Simulation summary

We ran r²SCAN+rVV10 on CeInTe2 in R-3m and found that its m_e* is 13.00 m_0. We ran r2SCAN meta-GGA on HgCo(SCN)4 in I-4 and found that its m_e* is 5.90 m_0. We ran r2SCAN meta-GGA on RbKMg2BiSb in Amm2 and found that its m_e* is 0.13 m_0. We ran r2SCAN meta-GGA on KSbTeO6 in P312 and found that its m_e* is 0.53 m_0. When CsTlAs in C2/m is calculated with r²SCAN+rVV10, the m_e* is 0.24 m_0. When BiSb3S3Te3 in Pm is calculated with mTASK, the m_e* is 0.20 m_0. When CsAtF in I4/mmm is calculated with r²SCAN+rVV10, the m_e* is 0.86 m_0. When Pb5S4Te in R-3m is calculated with r²SCAN+rVV10 (remark: doubtful), the m_e* is 0.16 m_0.